Within PET-OMat-S (machine-learned potential), Mn3NiAl4 (Pmmm) is found to have a cell volume (Z = 1) of 100.3 Å³.

Within AM05, orthorhombic Cs2CdSn3Se8 (P212121, #19) is found to have a cell volume V of 2056 Å³ and a number of atoms in the cell of 56.

Within r²SCAN, VIrCo (P63/mmc) is found to have a unit-cell volume (6 atoms) of 73.76 Å³.

tetragonal CaScCF (P4/nmm, #129) was studied in r²SCAN, where its unit cell volume (8 atoms) equals 150.2 Å³ and its volume per atom equals 18.78 Å³.

L12 AuCu3 (Pm-3m, #221) was studied in SCAN, where its unit cell volume (Z = 1) equals 50.89 Å³ and its volume per atom equals 12.72 Å³.

cubic Zr4Ag3Pd5Sn4 (P-43m, #215) was studied in HSE, where its conventional cell volume (16 atoms) equals 294.5 Å³.

Within GGA-PBEsol, cubic Ca2AgAs (Fm-3m, #225) is found to have a conventional cell volume (16 atoms) of 370.5 Å³ and a volume per atom of 23.16 Å³.

cubic CaIn2Se4 (Fd-3m, #227) was studied in GGA-PBEsol, where its volume of the unit cell equals 1569 Å³, its number of atoms in the cell equals 56 and its volume per atom equals 28.03 Å³.

trigonal Sn4S3SeTe4 (P3m1, #156) was studied in rev-vdW-DF2, where its conventional cell volume equals 328.9 Å³ and its number of formula units Z equals 1.

orthorhombic Y2TiO5 (Pnma, #62) was studied in r²SCAN+rVV10, where its volume of the conventional unit cell (Z = 4) equals 425.0 Å³ and its volume per atom equals 13.28 Å³.

tetragonal FeMn3Al4 (P4/mmm, #123) was studied in r²SCAN, where its unit cell volume equals 104.1 Å³ and its number of atoms in the cell equals 8.

orthorhombic LaPS (Pnma, #62) was studied in r²SCAN, where its unit cell volume (Z = 8) equals 560.6 Å³.

Within GFN1-xTB (tight binding), orthorhombic Ru11Rh (Amm2, #38) is found to have a unit-cell volume (24 atoms) of 338.0 Å³ and a volume per atom of 14.08 Å³.

Within MEAM (force field), MnFeCo6 (P4/mmm) is found to have a unit-cell volume (Z = 1) of 89.95 Å³.

Within GFN1-xTB (tight binding), monoclinic SnGe2Si6C (Cm, #8) is found to have a conventional cell volume of 416.7 Å³ and a number of formula units Z of 2.

NiFe (P4/nmm) was studied in GGA-PBEsol, where its cell volume (4 atoms) equals 43.27 Å³.